Calculated properties

Ti6Ge in C2/c by r²SCAN (remark: the magnetic order is undecided) → total magnetic moment per atom 0.00 μB/atom
BaMn4O8 in #87 by r²SCAN → total magnetic moment per atom 0.00 μB/atom
PtS4Se4Sn3 in #164 by r2SCAN+rVV10 → total magnetic moment per atom 0.00 μB/atom
Ga2Ni3Pt2 in #12 by r²SCAN → total magnetic moment per atom 0.17 μB/atom
La2Po3Y in #164 by r²SCAN → total magnetic moment per atom 0.00 μB/atom
CoSiTi in #62 by r²SCAN → total magnetic moment per atom 0.28 μB/atom
HfNi9Sc2 in #194 by r²SCAN → total magnetic moment per atom 0.08 μB/atom
Mg3SbP in Pnma by r2SCAN+rVV10 → total magnetic moment per atom 0.00 μB/atom
GaMn4Pb3 in #146, on the lattice of Mn4GaGe3 by r²SCAN → total magnetic moment per atom 1.24 μB/atom
KSbO3-type Ir3La3O11 by r²SCAN → total magnetic moment per atom 0.03 μB/atom
MnNiP in #11 by r²SCAN → total magnetic moment per atom 0.00 μB/atom
HgMnNi6 in #187 by r2SCAN-L → total magnetic moment per atom 0.85 μB/atom
CoF6MgNi in #163 by r2SCAN+U → total magnetic moment per atom 0.11 μB/atom
InNbO3 in #160 by r²SCAN → total magnetic moment per atom 0.00 μB/atom
Mn2PRu in #123 by r²SCAN → total magnetic moment per atom 0.00 μB/atom
CrMn2Co in P4/mmm, (110) surface, 6.0 Å film by r²SCAN (remark: doubtful) → total magnetic moment per atom 1.27 μB/atom